optPBE-vdW run on Cu4EuP3 (P4/mmm, no. 123) finished: magnetic moment = 6.68 μB per formula unit